Simulation summary

We ran r2SCAN on Na4TeO5 [P-1] and found that its unit cell volume is 242.6 Å³ and its number of formula units Z is 2.
We ran r²SCAN+U on Cs₄Mn₃(AsF₆)F₉ [P2₁/m, No. 11] and found that its cell volume is 843.2 Å³ and its number of formula units Z is 2.
We ran PET-OMat-S (machine-learned potential) on TlAgSe [P4/nmm, No. 129] and found that its volume of the conventional unit cell is 159.7 Å³ and its number of formula units Z is 2.
When Hf₂Si₄C₅ [R3̄m, No. 166] is calculated with rVV10, the unit cell volume (hexagonal axes, 33 atoms) is 394.9 Å³.
When K3AuSn4 [Pmmn] is calculated with r2SCAN, the volume of the unit cell is 581.9 Å³ and the number of atoms in the cell is 16.
When NaPCO [R3m] is calculated with r2SCAN (remark: doubtful), the unit cell volume (hexagonal axes) is 242.8 Å³ and the number of atoms in the cell is 12.
When MoPd₂ [Immm, No. 71] is calculated with PET-OMAD-S (machine-learned potential), the cell volume V is 87.18 Å³, the number of formula units Z is 2 and the volume per atom is 14.53 Å³.
When HfTaNbC₃ [P3m1, No. 156] is calculated with PET-MAD-S 1.6 (machine-learned potential), the unit cell volume (6 atoms) is 69.39 Å³.
We ran r2SCAN on MgCdSe₂ [Cm, No. 8] and found that its cell volume V is 440.2 Å³ and its number of formula units Z is 4.
We ran HSE06 on HgPbS₂ [P4̄m2, No. 115] and found that its cell volume V is 122.5 Å³ and its number of formula units Z is 1.
When Ti3Ir2Ga3 [P-62m] is calculated with r2SCAN, the unit cell volume is 125.8 Å³, the number of atoms in the cell is 8 and the volume per atom is 15.73 Å³.
We ran r2SCAN on Pm₃MgAlS₇ [P6₃, No. 173] and found that its unit cell volume is 528.2 Å³ and its number of formula units Z is 2.
When GaAl₂N₃ [Amm2, No. 38] is calculated with PET-MAD-S 1.6 (machine-learned potential), the cell volume V is 244.8 Å³ and the number of formula units Z is 4.
We ran LDA on SnZnO₂ [R3̄m, No. 166] and found that its unit-cell volume (hexagonal axes, 12 atoms) is 147.0 Å³.
We ran r2SCAN on Ba₂GaSn₂ [C2/m, No. 12] and found that its unit cell volume is 679.0 Å³ and its number of atoms in the cell is 20.
When Zr₃Zn [I4/mmm, No. 139] is calculated with LDA, the volume of the conventional unit cell is 152.5 Å³, the number of formula units Z is 2 and the volume per atom is 19.06 Å³.
We ran r2SCAN on Y₄Cu₃Al₅ [Amm2, No. 38] and found that its unit cell volume (Z = 2) is 451.7 Å³ and its volume per atom is 18.82 Å³.
We ran r2SCAN on Ti2GaGe3 [Amm2] and found that its cell volume V (Z = 2) is 190.4 Å³.
When La₃Y₂LuSb₃P₃ [Cm, No. 8] is calculated with PBEsol, the volume of the conventional unit cell (24 atoms) is 651.1 Å³ and the volume per atom is 27.13 Å³.
When KHS [Cc, No. 9] is calculated with MACE-MPA-0 (machine-learned potential), the cell volume V is 360.4 Å³ and the number of atoms in the cell is 12.
When W₂Mo [Fmmm, No. 69] is calculated with EAM (force field), the unit cell volume (Z = 4) is 190.1 Å³.
When Rh₁₅Te₁₆ [P2/m, No. 10] is calculated with r2SCAN, the volume of the unit cell is 636.7 Å³ and the number of formula units Z is 1.
We ran EAM (force field) on Fe₃CoPtNi [P3m1, No. 156] and found that its unit-cell volume is 68.75 Å³ and its number of formula units Z is 1.
We ran HSE06 on Ru₂CoNiAl₄ [P4mm, No. 99] and found that its volume of the unit cell is 99.10 Å³ and its number of formula units Z is 1.
We ran PBEsol on SrCa₃N₂Br₂ [Pm, No. 6] and found that its unit cell volume is 167.3 Å³ and its number of atoms in the cell is 8.
When GaP is calculated with r²SCAN+rVV10, the volume of the conventional unit cell is 160.9 Å³ and the number of formula units Z is 4.
We ran PET-OMat-S (machine-learned potential) on RbK3Na2As2 [P3m1] and found that its unit cell volume is 277.4 Å³ and its number of formula units Z is 1.
We ran r2SCAN on Rh₂VSi [I4/mmm, No. 139] and found that its unit cell volume is 104.9 Å³ and its number of formula units Z is 2.
We ran rigid-ion Morse (force field) on BaSrMgSi₂O₇ [P2₁, No. 4] and found that its unit cell volume is 362.6 Å³ and its number of formula units Z is 2.
We ran HSEsol on CoAu₂In₂ [P3m1, No. 156] (remark: doubtful) and found that its unit cell volume is 95.92 Å³ and its number of formula units Z is 1.
When RhH3 [P4/nmm] is calculated with r2SCAN, the unit cell volume is 58.48 Å³, the number of formula units Z is 2 and the volume per atom is 7.310 Å³.
We ran PET-OMat-S (machine-learned potential) on Pb3Ge5 [Amm2] (remark: doubtful: it relaxed to a cell whose proportions differ from the given one's by over 8%) and found that its cell volume V is 493.7 Å³ and its number of formula units Z is 2.